| formula | symmetry | method | remark | result |
|---|---|---|---|---|
| In3GaSe3S | P3m1 | MACE-MPA-0+D3(BJ) (machine-learned potential) | - | unit cell volume 225.6 Å³; number of formula units Z 1 |
| gamma-CuI | - | DFT-PBE | doubtful | unit cell volume (Z = 4) 228.0 Å³ |
| HfZr2SiO8 | I-4, #82 | MACE-MPA-0 (machine-learned potential) | - | unit cell volume 264.7 Å³; number of atoms in the cell 24 |
| WMoSi4 | Cmmm | DFT-PBE | - | unit cell volume 164.0 Å³; number of atoms in the cell 12; volume per atom 13.66 Å³ |
| HfAgNiCu | Pmmm | PET-OMat-S (machine-learned potential) | - | unit cell volume 61.44 Å³; number of formula units Z 1 |
| NaCu2VSe4 | P-42m | HISS+SOC | - | unit cell volume (Z = 1) 228.8 Å³ |
| NaAsTe2 | P4/mbm, #127 | DFT-PBEsol | - | unit cell volume 209.4 Å³; number of formula units Z 2 |
| Mg2GaSbN4 | Pmn21 | r2SCAN+rVV10 | - | unit cell volume (16 atoms) 204.0 Å³ |